* cubic cuprous nitride: rev-vdW-DF2 volume of the conventional unit cell (4 atoms) 55.24 Å³
* PbSn7Te8 in Fm-3m: r2SCAN+rVV10 volume of the conventional unit cell 2051 Å³, number of atoms in the cell 64, volume per atom 32.04 Å³
* Fe2Sb in P4/nmm: r2SCAN volume of the conventional unit cell (Z = 2) 97.61 Å³
* BaCaZnSe3 in P21/m: MACE-MPA-0 (machine-learned potential) volume of the conventional unit cell (Z = 2) 340.0 Å³